graphite (C) [P63/mmc, hexagonal], -4.5% strain along [11-20], no Poisson relaxation
functional: rev-vdW-DF2
mean nearest-neighbour distance: 1.383 Å
distance from carbon to the closest atom in its first coordination shell: 1.383 Å
longest C bond length in the first coordination shell: 1.414 Å